DFT results

DFT-r2SCAN run on ScZr (space group P4/mmm) finished: unit-cell volume = 47.50 Å³, number of atoms in the cell = 2
PET-OMat-S (machine-learned potential) run on HfNi5 (space group Cmmm) finished: volume of the unit cell = 146.0 Å³, number of atoms in the cell = 12, volume per atom = 12.16 Å³
DFT-HSE06 run on Li4Ba2AsP3 (space group Amm2) finished: cell volume = 404.6 Å³, number of formula units Z = 2
MACE-MPA-0 (machine-learned potential) run on CaPbTi2O6 (space group I4mm) finished: unit-cell volume = 272.4 Å³, number of formula units Z = 2
DFT-PBEsol run on In5AlP6 (space group R3) finished: cell volume (hexagonal axes) = 880.2 Å³, number of atoms in the cell = 36, volume per atom = 24.45 Å³
rigid-ion Morse (force field) run on SrZn3O4 (space group Pm-3m) finished: volume of the unit cell = 93.87 Å³, number of formula units Z = 1
DFT-HSE06 run on La2Ir2Al3 (space group C2/m) finished: unit cell volume (14 atoms) = 291.2 Å³
revTPSS run on LiBr2F (space group P4/mmm) finished: cell volume V (Z = 1) = 89.21 Å³, volume per atom = 22.30 Å³
vdW-DF2 run on Mg2RuSn (space group P63/mmc) finished: unit cell volume (Z = 2) = 166.3 Å³, volume per atom = 20.79 Å³
DFT-PBEsol run on V3GeN (space group Cmcm) finished: unit cell volume (Z = 4) = 231.0 Å³, volume per atom = 11.55 Å³
DFT-r2SCAN run on WMnSb (space group F-43m) finished: cell volume (12 atoms) = 202.3 Å³
DFT-PBEsol run on Zr6InSb (space group Pm-3) finished: conventional cell volume (Z = 1) = 172.6 Å³